Simulation summary

r²SCAN predicts that Ag1 Dy1 Mg1 (space group P-62m) has a cell volume (9 atoms) of 208.8 Å³.

r²SCAN predicts that Ga5AlN6 (space group Cmmm) has a cell volume of 220.7 Å³, a number of atoms in the cell of 24 and a volume per atom of 9.196 Å³.

HSE06 predicts that Al2 O5 Si1 (space group Cmcm) has a unit cell volume of 293.3 Å³ and a number of formula units Z of 4.

HSE06 gives K1 Na1 O1 (space group P-43m) a volume of the unit cell (12 atoms) of 213.4 Å³.